We ran r²SCAN on Nb4Co3 [P6/mmm] and found that its unit cell volume (Z = 1) is 100.9 Å³.